1. MnTe2 (manganese ditelluride) [Cmcm], Al_Mn, 1 in 8: optB88-vdW density of states N(E) averaged over approximately EF ± 0.4 eV 0.399 states/eV per atom, spin polarization near EF 7.61 %, total spin moment ms of the cell 3.103 Bohr magnetons, maximum spin magnetic moment on a single atom 3.325 Bohr magnetons
2. Cd2HgCs3F9 [P-3m1]: HSE06 calculated electronic band gap 4.1 eV
3. CuAu-type In0.5Ga0.5P: HSE06 with spin–orbit coupling intrinsic Seebeck coefficient at 900 K -494 μV K⁻¹
4. Zn2Pt9Mo [P4/mmm]: r2SCAN average QTAIM charge of Mo 1.31 e, average QTAIM charge of Pt -0.32 e, average QTAIM charge of Zn 0.78 e
5. cubic perovskite RbMgF3 [Pm-3m]: r2SCAN lattice dilation term of the bandgap temperature coefficient at 300 K -0.50 meV/K, lattice expansion contribution to the zero-point renormalization of the band gap -101 meV, implicit (lattice dilation) shift of Eg at 300 K from its static-lattice value -198 meV
6. Y5La3O12 [P1]: HSE06 calculated direct gap Eg^dir 5.15 eV, calculated Eg^SOC 5.02 eV
7. half-Heusler ScAuSn [F-43m], Zr on Sc's site, in the growth that favours it most: r2SCAN with HSE06 band edges formation energy with the Fermi level at midgap 0.04 eV
8. Cd2KRbBr6 [C2/c]: r2SCAN+rVV10 average QTAIM charge of Rb 0.83 e, average QTAIM charge of K 0.85 e, average QTAIM charge of Cd 1.07 e, average QTAIM charge of Br -0.64 e